Simulation summary

Fr2WOCl5 (space group I4mm), at 2 GPa | DFT (r2SCAN) | frequency of the lowest Γ-point optical mode (negative values denote imaginary frequencies) 37.25 cm⁻¹
RbLiMg3O4 (space group Cm) | DFT (PBEsol) | frequency of the lowest Γ-point optical mode (negative values denote imaginary frequencies) 95.81 cm⁻¹ | relative permittivity ε_r (electronic contribution, averaged over directions) 3.183 | orientationally averaged refractive index in the long-wavelength limit 1.784
tetrataenite (NiFe), +0.5% equibiaxial strain in (110) | DFT (PBEsol) | frequency of the lowest Γ-point optical mode (negative values denote imaginary frequencies) 209.1 cm⁻¹
Ge8Si7C (space group R3m) | DFT (r2SCAN) | frequency of the lowest Γ-point optical mode (negative values denote imaginary frequencies) 43.54 cm⁻¹
In2TaNbO8 (space group P2), +1.5% equibiaxial strain in (010) | DFT (PBEsol) | frequency of the lowest Γ-point optical mode (negative values denote imaginary frequencies) 108.3 cm⁻¹ | relative permittivity ε_r (electronic contribution, averaged over directions) 5.198 | orientationally averaged refractive index in the long-wavelength limit 2.280
TaMoSe2Te2 (space group P3m1), +1.6% biaxial strain in the (0001) plane | r2SCAN+rVV10 | frequency of the lowest Γ-point optical mode (negative values denote imaginary frequencies) 19.52 cm⁻¹
SrAg5 (space group F-43m), at 1.5 gigapascals | DFT (LDA) | frequency of the lowest Γ-point optical mode (negative values denote imaginary frequencies) 56.74 cm⁻¹
HfSn2S3Se3 (space group P3m1) | optB88-vdW | frequency of the lowest Γ-point optical mode (negative values denote imaginary frequencies) 21.64 cm⁻¹
CS2 (space group P4_2/mnm), +0.75% equibiaxial strain in (001) | vdW-DF | frequency of the lowest Γ-point optical mode (negative values denote imaginary frequencies) 64.10 cm⁻¹
CuTaGe (space group I4/mmm) | DFT (PBEsol) | frequency of the lowest Γ-point optical mode (negative values denote imaginary frequencies) 85.95 cm⁻¹ | 300 K lattice-scattering resistivity in the basal plane 26.96 μΩ cm | phonon contribution to the c-axis resistivity at 300 K 27.48 μΩ cm | electron-phonon coupling strength λ 0.274 | electron mean free path at 300 K 10.33 nm
CoPd5 (space group R32) | PET-OMat-S (machine-learned potential) | frequency of the lowest Γ-point optical mode (negative values denote imaginary frequencies) 75.31 cm⁻¹
Cu2ZnSiS2Se2 (space group Fmm2), -3% equibiaxial strain in (001) | DFT (LDA) | frequency of the lowest Γ-point optical mode (negative values denote imaginary frequencies) 72.73 cm⁻¹
CaGa2P2O7 (space group R32), on the lattice of CaGa2As2O7 | DFT (r2SCAN) | frequency of the lowest Γ-point optical mode (negative values denote imaginary frequencies) 45.23 cm⁻¹
B2NP (space group P-4m2) | optB86b-vdW | frequency of the lowest Γ-point optical mode (negative values denote imaginary frequencies) 409.6 cm⁻¹
Heusler TiPd2Sn (space group Fm-3m) | hybrid DFT (HSE06) | frequency of the lowest Γ-point optical mode (negative values denote imaginary frequencies) 94.82 cm⁻¹
La2ZrScGe2 (space group Immm), at 8 gigapascals | DFT (r2SCAN) | frequency of the lowest Γ-point optical mode (negative values denote imaginary frequencies) 68.60 cm⁻¹
Nb2MoPt (space group Fm-3m) | SevenNet-l3i5 (machine-learned potential) | frequency of the lowest Γ-point optical mode (negative values denote imaginary frequencies) 51.94 cm⁻¹
Ba2Sc2O5 (space group P4/mmm), at 3 gigapascals | CHGNet 0.3.0 (machine-learned potential) | frequency of the lowest Γ-point optical mode (negative values denote imaginary frequencies) 76.93 cm⁻¹
HfTa2WO10 (space group P4mm), sheared by +3.6% between the [110] and [001] axes | DFT (r2SCAN) | frequency of the lowest Γ-point optical mode (negative values denote imaginary frequencies) -30.95 cm⁻¹
Ca3La2 (space group R-3m), at 8 GPa | PET-OMat-S (machine-learned potential) | frequency of the lowest Γ-point optical mode (negative values denote imaginary frequencies) 32.71 cm⁻¹
Cs2SiF6 (space group Fm-3m) | DFT (PBEsol) | frequency of the lowest Γ-point optical mode (negative values denote imaginary frequencies) 63.09 cm⁻¹
W3MoS8 (space group P-6m2) | GFN1-xTB (tight binding) (remark: doubtful: it relaxed to a cell whose proportions differ from the given one's by over 8%) | frequency of the lowest Γ-point optical mode (negative values denote imaginary frequencies) 14.68 cm⁻¹
Pt3TeS3Se2 (space group Cm) | r2SCAN+D3(BJ) | frequency of the lowest Γ-point optical mode (negative values denote imaginary frequencies) 73.77 cm⁻¹
SrNi2Si (space group R-3m) | HSE12 | frequency of the lowest Γ-point optical mode (negative values denote imaginary frequencies) 77.60 cm⁻¹